compound  symmetry  system  functional  result
C15H12ClNO5  P-1  -  r2SCAN+rVV10  hole effective mass at 6° from [11−1] 6.6 mₑ; hole eff. mass (24° from a) 9.1 mₑ
Hf0.65Zr0.35Se3  P21/m  substitutionally disordered alloy  r2SCAN+rVV10  mean atomic volume 23.8 Å3/atom
Pm-3m NbO(100) on R3m NiS(11-20)  -  -  r2SCAN+rVV10  work of separation (WoS) 3.13 J/m2; shortest distance across the interface 2.37 angstrom; CPD -2.66 eV
BaSrCu4V4O16  I-42d  -  HSE06  computed energy gap 3.55 eV
FeRh5Ga2 intermetallic  I4/mmm  -  r2SCAN  Fe 3d orbital occupancy per atom 6.4; DOS-weighted average of E − E_F over occupied Fe 3d states -3.73 eV; Rh 4d orbital occupancy per atom 8.3; DOS-weighted average of E − E_F over occupied Rh 4d states -2.76 eV; Ga 4s orbital occupancy per atom 1.0; DOS-weighted average of E − E_F over occupied Ga 4s states -7.73 eV
Rh2Si2Se  P-4m2  no spin  r2SCAN+rVV10  crystal density 6.44 g/cm3; E_coh per atom 5.33 eV/atom; density of states at the Fermi level 0.275 per eV per atom
CaNbSbO6  P-31c  -  r2SCAN  Nb 4d orbital occupancy per atom 2.5; VBM-referenced center of mass of the occupied Nb 4d partial DOS -3.18 eV; Sb 5s orbital occupancy per atom 0.7; VBM-referenced center of mass of the occupied Sb 5s partial DOS -7.14 eV; Sb 5p orbital occupancy per atom 1.0; VBM-referenced center of mass of the occupied Sb 5p partial DOS -4.11 eV
Fm-3m SrF2(110) on R-3m NaYS2(10-14), fit 2  -  -  r2SCAN+rVV10 with HSE06 band edges  hole barrier from SrF2 into NaYS2 -4.95 eV; electron barrier from NaYS2 into SrF2 0.943 eV